Calculated properties

crystal, space group, functional, result
CuNi3, "P4/mmm, No. 123", r²SCAN, Im ε_inter at ħω = 3 eV 11; Im ε_inter at ħω = 5 eV 3.9
Y6P2SeS3, "C2/m, No. 12", r²SCAN, Im ε_inter at ħω = 3 eV 2.9; Im ε_inter at ħω = 5 eV 6.3
AuNiLa2, "Pmc2_1, No. 26", r²SCAN, Im ε_inter at ħω = 0.5 eV 51; Im ε_inter at ħω = 0.75 eV 50; Im ε_inter at ħω = 1 eV 41; Im ε_inter at ħω = 1.25 eV 31; Im ε_inter at ħω = 1.5 eV 28; Im ε_inter at ħω = 2 eV 18
AgZn8Ga6, R-3, r²SCAN, Im ε_inter at ħω = 0.5 eV 234; Im ε_inter at ħω = 0.75 eV 155; Im ε_inter at ħω = 1 eV 101; Im ε_inter at ħω = 1.25 eV 77; Im ε_inter at ħω = 1.5 eV 52; Im ε_inter at ħω = 2 eV 27
PdNiLa2Si4, "Amm2, No. 38", r²SCAN, Im ε_inter at ħω = 0.5 eV 42; Im ε_inter at ħω = 0.75 eV 24; Im ε_inter at ħω = 1 eV 22; Im ε_inter at ħω = 1.25 eV 21; Im ε_inter at ħω = 1.5 eV 19; Im ε_inter at ħω = 2 eV 16
YPdGa2Al, I-4m2, r²SCAN, Im ε_inter at ħω = 0.5 eV 31; Im ε_inter at ħω = 0.75 eV 31; Im ε_inter at ħω = 1 eV 35; Im ε_inter at ħω = 1.25 eV 30; Im ε_inter at ħω = 1.5 eV 19; Im ε_inter at ħω = 2 eV 14
CuTi4C2, "Cmcm, No. 63", r²SCAN, Im ε_inter at ħω = 3 eV 14; Im ε_inter at ħω = 5 eV 9.4
Ni5Ge, "Cmmm, No. 65", r²SCAN, Im ε_inter at ħω = 0.5 eV 87; Im ε_inter at ħω = 0.75 eV 73; Im ε_inter at ħω = 1 eV 53; Im ε_inter at ħω = 1.25 eV 42; Im ε_inter at ħω = 1.5 eV 31; Im ε_inter at ħω = 2 eV 22